DFT results

NaLiMoBr6 (space group No. 163)
functional: r2SCAN+U+rVV10
avg. spin mag. moment per Mo (own + induced): 2 Bohr magnetons